First-principles data

Compound  Space group  System  Theory  Remark  Result
Ir2Al5  #194  (0001) facet, top layer half a layer of Al, then 3 Al  r2SCAN  -  WF 3.82 eV
Sr2Sn  #62  -  r²SCAN + spin-orbit coupling  The undoped crystal's own electrons and holes change the coefficient by 10 μV/K or more up to 10¹⁸ per cm³ at 600 K and up to 10¹⁹ at 900 K, and the second set's often at heavier doping and lower temperature too. Those values, of which some even have their sign reversed, hang on the gap, and on giving electrons and holes the same relaxation time. r2SCAN usually makes a gap too narrow. HSE06 gives these bands a gap of 0.57 eV  intrinsic electrical conductivity in the c direction divided by the relaxation time at room temperature 3.7e-05 ×10¹⁸ per Ω m s; intrinsic electrical conductivity in the c direction divided by the relaxation time at 600 K 0.016 ×10¹⁸ per Ω m s; intrinsic electrical conductivity in the c direction divided by the relaxation time at 900 K 0.19 ×10¹⁸ per Ω m s
Cs2AgInAt6  Fm-3m  -  r²SCAN+rVV10  -  volume-specific absorption cross-section σ_abs/V of a small sphere in H₂O (400–700 nm) 5.7 μm²/μm³; volume-specific absorption cross-section σ_abs/V of a small sphere in H₂O (700–1350 nm) 5.9 μm²/μm³
SnPb5S2Se4  #12  -  PET-MAD-S 1.6 (machine-learned potential)  -  frequency of the lowest Γ-point optical mode (negative values denote imaginary frequencies) 23.85 1/cm
CeThPu2N4  #10  -  r2SCAN  -  nearest-neighbour Ce–N distance 2.52 angstrom; nearest-neighbour Th–N distance 2.52 angstrom; nearest-neighbour Pu–N distance 2.53 angstrom
C2H9N4O4As  #9  at 0.5 GPa  r²SCAN+D3(BJ)  without LO-TO splitting  highest optical phonon frequency at Γ 3560 1/cm
τ-MnAl  P4/mmm  double counting: fixed, bands: r2scan, kelvin: 600, wavelength: 5000  r²SCAN+DMFT at 600 K with a fixed double counting  -  band gap in the paramagnetic state (DMFT optics) 0.0 eV; R(5000 nm) from DMFT 83 %; DMFT solar absorptance of a flat surface 44 %
Ca6Co(CN2)2N3  #18  -  r2SCAN  -  energy above the convex hull 0.0 meV atom⁻¹; cohesive energy of the solid 5.09 eV per atom; crystal density 2.98 g/cm³